First-principles data

crystal & space group & method & result \\
\hline
Pb$_{5}$SSe$_{2}$Te$_{2}$ & R3m & DFT (LDA) & cell volume (hexagonal axes) 870.6 Å³; number of formula units Z 3 \\
Al$_{3}$PAs$_{2}$ & I$\bar{4}$m2 & DFT-r2SCAN & volume of the conventional unit cell (Z = 2) 264.4 Å³ \\
YCo$_{2}$B$_{2}$ & I4/mmm & DFT-r2SCAN & cell volume V (10 atoms) 117.6 Å³; volume per atom 11.76 Å³ \\
BaFeO$_{2}$ & P3$_{1}$21 & r²SCAN+U & conventional cell volume (Z = 3) 204.5 Å³ \\
AlGaPN & I$\bar{4}$m2 & PET-OMAD-S (machine-learned potential) & conventional cell volume (16 atoms) 206.5 Å³; volume per atom 12.90 Å³ \\
Na$_{2}$ZnFeF$_{6}$ & Amm2 & DFT-PBEsol & unit cell volume (40 atoms) 459.4 Å³ \\
LiPaNSe & R-3m & DFT-r2SCAN & volume of the unit cell (hexagonal axes) 427.9 Å³; number of atoms in the cell 24 \\
Ca$_{2}$STe & R$\bar{3}$m & PBEsol+D3(BJ) & unit cell volume (hexagonal axes) 307.5 Å³; number of formula units Z 3 \\